Simulation summary

Y$_{3}$Se$_{4}$ (space group Cmmm), spin-orbit: if heavy; phonons alone in r2SCAN, at 300 K; phonon contribution to the electrical resistivity at 300 K at the r2SCAN level, with any spin-orbit coupling (SOC) correction included 29.55 uOhm cm; electronic mean free path ℓ at T = 300 K from r²SCAN, with any spin–orbit coupling correction included 10.0 nm
LiCa2Pd3 (space group R-3m), spin-orbit: if heavy; phonons alone in r2SCAN, at 300 K; phonon contribution to the electrical resistivity at 300 K at the r2SCAN level, with any spin-orbit coupling (SOC) correction included 11.12 uOhm cm; electronic mean free path ℓ at T = 300 K from r²SCAN, with any spin–orbit coupling correction included 17.2 nm
HfScB$_{4}$ (space group P6/mmm), spin-orbit: if heavy; the Boltzmann equation for a metal (on r2SCAN's electron-phonon coupling, with PBEsol's spin-orbit correction); phonon contribution to the electrical resistivity at 300 K at the r2SCAN level, with any spin-orbit coupling (SOC) correction included 7.49 uOhm cm; ρ$_{el}$-ph (T = 300 K, lowest-resistivity direction) 7.23 uOhm cm; ratio of the resistivity along the least conductive direction to that along the most conductive 1.12; electronic mean free path ℓ at T = 300 K from r²SCAN, with any spin–orbit coupling correction included 17.7 nm; τ$_{Drude}$ (300 K, r2SCAN, SOC-corrected where applicable) 21.6 fs; line resistivity at 8 nm linewidth and 300 K (square cross-section, r2SCAN with any spin-orbit coupling correction) 19.5 uOhm cm
SnAg$_{6}$Mg (space group Pmm2), spin-orbit: if heavy; the Boltzmann equation for a metal (on r2SCAN's electron-phonon coupling, with PBEsol's spin-orbit correction); phonon contribution to the electrical resistivity at 300 K at the r2SCAN level, with any spin-orbit coupling (SOC) correction included 8.65 uOhm cm; ρ$_{ph}$(300 K) along the best-conducting direction (r2SCAN, SOC-corrected where applicable) 6.58 uOhm cm; ρ$_{max}$/ρ$_{min}$ over directions (r2SCAN, SOC-corrected where applicable) 1.80; electronic mean free path ℓ at T = 300 K from r²SCAN, with any spin–orbit coupling correction included 14.3 nm; electron momentum relaxation time at 300 K (Drude model) 12.1 fs; line resistivity at 8 nm linewidth and 300 K (square cross-section, r2SCAN with any spin-orbit coupling correction) 16.2 uOhm cm